Calculated properties

r2SCAN+rVV10 gives ordered TiS<sub>1.5</sub>Te<sub>0.5</sub> (#31) a unit cell volume of 266.9 Å³ and a number of atoms in the cell of 12.
PBE+D3(BJ) predicts that tsumoite (BiTe) has a unit cell volume of 403.9 Å³ and a number of atoms in the cell of 12.
DFT-HSE06 gives TiSi<sub>2</sub>O<sub>6</sub> (#43) a unit cell volume of 1285 Å³, a number of atoms in the cell of 72 and a volume per atom of 17.85 Å³.
MACE-MPA-0+D3(BJ) (machine-learned potential) predicts that 3R-WS2 (R3m) has a unit cell volume (hexagonal axes) of 159.1 Å³ and a number of atoms in the cell of 9.